Simulation summary

* NaLi3SiO4 in I41/a, Na-site vacancy, at the allowed chemical potentials that minimize its formation energy: r²SCAN with HSE06 band edges (remark: further charges may be stable) formation energy with the Fermi level at midgap -0.14 eV
* RbAu2PS4 in I222, on the lattice of RbAu2PSe4: HISS+SOC frequency of the lowest Γ-point optical mode (negative values denote imaginary frequencies) 22.95 cm⁻¹
* CaBiRhO6 in P-31c: HSE06 calculated min. direct gap 0.93 eV
* MgHgSi2P4 in I-4, Mg-site vacancy: HSE06 (remark: further charges may be stable) transition level (+4/+3) above Ev 0.32 eV, transition level (+4/+3) below Ec 1.88 eV, transition level (+3/-1) above Ev 0.48 eV, transition level (+3/-1) below Ec 1.72 eV, double acceptor level (-1/-2) above Ev 0.80 eV, double acceptor level (-1/-2) below Ec 1.40 eV